DFT results

With r²SCAN+rVV10, we obtain for rhombohedral PbSnGe2Te4 in R3m a magnetic moment of 0.00 μB per formula unit.
With r²SCAN+rVV10, we obtain for monoclinic TlSbSi2Se6 in C2/c a magnetic moment of 0.00 μB per formula unit.
With r²SCAN+U, we obtain for monoclinic RaCuOsO5 in C2/c a magnetic moment of 0.00 μB per formula unit.
Calculations on Mg3W4Se4S4Cl6 in P1 with r²SCAN+rVV10 yield a magnetic moment of 0.00 μB per formula unit.
With DFT-r2SCAN, we obtain for monoclinic FeNi5 in P2/m (remark: another spin order may be lower) a magnetic moment of 6.52 μB per formula unit.
Calculations on Fe7InN2 in P4/mmm with SOGGA (remark: another spin order may be lower) yield a magnetic moment of 12.05 μB per formula unit.
Calculations on monoclinic Ba2Ti9Sb9 in Cm with r²SCAN+rVV10 yield a magnetic moment of 0.00 μB per formula unit.
With rVV10, we obtain for orthorhombic Cu2TiSnO6 in Pmm2 (remark: not the ground state) a magnetic moment of 1.95 μB per formula unit.